Simulation summary

Ca4Bi3SbO14 (C2/m) by GGA-PBEsol -> volume of the conventional unit cell 607.6 Å³, number of formula units Z 2, volume per atom 13.81 Å³
Li3N (P6/mmm) by r²SCAN -> conventional cell volume 44.44 Å³, number of atoms in the cell 4, volume per atom 11.11 Å³
rhombohedral cesium hexafluoroaurate(V) (CsAuF6) (R-3m, #166) by optPBE-vdW -> volume of the unit cell (hexagonal axes, Z = 3) 449.5 Å³
SrCeN2 (P4/nmm) by r²SCAN -> unit cell volume (8 atoms) 139.0 Å³, volume per atom 17.37 Å³
monoclinic Pd2Ni5IrSi8 (Cm, #8) by MACE-MPA-0 (machine-learned potential) -> unit-cell volume (Z = 2) 419.6 Å³, volume per atom 13.11 Å³
orthorhombic Ca23NiGe4O32 (Cmmm, #65) by HSE -> unit cell volume (Z = 2) 1639 Å³, volume per atom 13.66 Å³
tetragonal ScNi9Ge2 (P4/mmm, #123) by r²SCAN -> volume of the conventional unit cell 137.6 Å³, number of formula units Z 1, volume per atom 11.47 Å³
cubic Mn2FeAl (Fm-3m, #225) by AM05 (remark: not the ground state) -> conventional cell volume (Z = 4) 192.8 Å³
trigonal CsMoSO6 (P312, #149) by MACE-MPA-0 (machine-learned potential) -> volume of the conventional unit cell 147.6 Å³, number of formula units Z 1
orthorhombic YAlSeS2 (Pnma, #62) by r²SCAN+rVV10 -> volume of the conventional unit cell (Z = 4) 404.2 Å³
trigonal GeNF (P-3m1, #164) by vdW-DF-cx -> unit cell volume 164.6 Å³, number of atoms in the cell 12
trigonal Ba3NbFe2S9 (P-3m1, #164) by PET-OMat-S (machine-learned potential) -> unit cell volume 334.7 Å³, number of atoms in the cell 15
orthorhombic CaPtO3 (Cmcm, #63) by LDA -> volume of the conventional unit cell 217.8 Å³, number of formula units Z 4, volume per atom 10.89 Å³
monoclinic NaUN2 (C2/c, #15) by r²SCAN -> volume of the conventional unit cell 470.7 Å³, number of atoms in the cell 32
tetragonal zinc(II) fluoride by GGA-PBEsol -> unit-cell volume 69.95 Å³, number of formula units Z 2
orthorhombic Ni5Al (Cmmm, #65) by EAM (force field) -> unit cell volume 139.5 Å³, number of formula units Z 2
orthorhombic GaAl2N3 (Cmc21, #36) by GGA-PBEsol -> unit cell volume (24 atoms) 258.4 Å³
rhombohedral Mg4SnSSe4 (R3m, #160) by r²SCAN -> unit-cell volume (hexagonal axes) 641.1 Å³, number of formula units Z 3, volume per atom 21.37 Å³
L10 NiFe (P4/mmm) by GGA-PBEsol (remark: not the ground state) -> volume of the unit cell 21.21 Å³, number of formula units Z 1
orthorhombic In4NP2As (Pmm2, #25) by HSE03 -> unit cell volume 187.0 Å³, number of formula units Z 1
rhombohedral CdHg2Zn2Te5 (R3m, #160) by SevenNet-0 (machine-learned potential) -> volume of the conventional unit cell (hexagonal axes) 1011 Å³, number of atoms in the cell 30
BaCa2MgSi2O8 (P-3) by HSE -> unit cell volume 173.7 Å³, number of atoms in the cell 14, volume per atom 12.41 Å³
Mg2CuAu4 (I4/mmm) by HSEsol -> conventional cell volume 242.9 Å³, number of formula units Z 2
monoclinic MgCd4S3Te2 (Cm, #8) by HSE -> unit cell volume 577.0 Å³, number of formula units Z 2, volume per atom 28.85 Å³
tetragonal Ta8Ru3Mg (P4/mmm, #123) by MACE-MPA-0 (machine-learned potential) -> volume of the unit cell 207.1 Å³, number of atoms in the cell 12
Ge3Sn3N8 (C2) by PET-MAD-S 1.6 (machine-learned potential) -> cell volume 366.0 Å³, number of atoms in the cell 28
trigonal Ga2Al4N3As3 (P3m1, #156) by r²SCAN -> conventional cell volume 194.6 Å³, number of formula units Z 1
CdGeO3 (R-3c) by rSCAN -> unit cell volume (hexagonal axes) 311.3 Å³, number of formula units Z 6
Co3BSn (Pm-3m) by r²SCAN -> unit cell volume 56.22 Å³, number of formula units Z 1
hexagonal TaV3Nb2N6 (P-6, #174) by TPSS -> cell volume 128.4 Å³, number of atoms in the cell 12
Sr2ZnO3 (Immm) by r²SCAN -> unit-cell volume 179.2 Å³, number of atoms in the cell 12
cubic HfNiPb (F-43m, #216) by GGA-PBEsol -> unit cell volume 229.1 Å³, number of atoms in the cell 12